{"compound": "fluorite-type PtSn2", "space_group": "Fm-3m", "system": "Sb substituting for Pt, 1 in 8", "method": "HSE12s", "remark": "doubtful", "DOS within ~0.4 eV of E_F [states/eV per atom]": 0.416}
{"compound": "InGa₅N₄As₂", "space_group": "P1", "method": "DFT-PBEsol", "DOS within ~0.4 eV of E_F [states/eV per atom]": 0.048, "VRH shear modulus G [GPa]": 63.01, "VRH-averaged elastic modulus E [GPa]": 161.3, "highest zone-center phonon frequency of the computed cell [cm⁻¹]": 592.0, "ΔE_mix vs. Imm2 In₃N₂As and Imm2 Ga₃N₂As [meV/atom]": 3.554, "VRH Poisson's ratio": 0.280}
{"compound": "FeCoNi₃Pt₃", "space_group": "C2/m", "method": "PBEsol+SOC", "DOS within ~0.4 eV of E_F [states/eV per atom]": 1.214, "largest local spin magnetic moment μ_spin [μ_B]": 3.007, "magnitude of the largest atomic orbital magnetic moment [μ_B]": 0.105}
{"compound": "Hf₂NiCu₃Al₂", "space_group": "P3m1", "method": "DFT (r2SCAN)", "DOS within ~0.4 eV of E_F [states/eV per atom]": 0.396}
{"compound": "ZrOsAs", "space_group": "P31m", "system": "neutral Zr-on-Os antisite, cell size N_atoms = 27", "method": "hybrid DFT (HSE06)", "DOS within ~0.4 eV of E_F [states/eV per atom]": 0.350}
{"compound": "Sr3IrN3", "space_group": "P63/m", "system": "O substituting for N, 1 in 12", "method": "TM", "DOS within ~0.4 eV of E_F [states/eV per atom]": 0.592}
{"compound": "Nb₄ZnAlC₂", "space_group": "P6̄m2", "system": "Zr on the Nb site (site 1 of 2), 1 of 16 replaced", "method": "DFT-PBEsol", "DOS within ~0.4 eV of E_F [states/eV per atom]": 0.420}
{"compound": "Ti₂Sn", "space_group": "I4/mmm", "system": "neutral Ti-on-Sn antisite, cell size N_atoms = 27", "method": "DFT (r2SCAN)", "DOS within ~0.4 eV of E_F [states/eV per atom]": 0.950}
{"compound": "NbRu2Pt", "space_group": "P4/mmm", "method": "WC", "DOS within ~0.4 eV of E_F [states/eV per atom]": 0.793}
{"compound": "Ta₅Rh", "space_group": "P4/mmm", "method": "DFT-PBEsol", "DOS within ~0.4 eV of E_F [states/eV per atom]": 0.817}
{"compound": "Sc2TiGa9", "space_group": "P4/mmm", "system": "Al substituting for Ga (site 4 of 4), 1 in 18", "method": "DFT (r2SCAN)", "DOS within ~0.4 eV of E_F [states/eV per atom]": 0.372}
{"compound": "beta-diniobium carbide", "method": "hybrid DFT (HSE06)", "DOS within ~0.4 eV of E_F [states/eV per atom]": 0.334}